DFT results

Q: What does PET-OMAD-S (machine-learned potential) give for InKS2 [R3m]?
A: The absolute entropy at 298.15 K is 136.16 J/(mol K).

Task: estimate the PET-OMAD-S (machine-learned potential) result for Al3As2Sb [P3m1].
Answer: absolute entropy at 298.15 K 180.72 J/(mol K)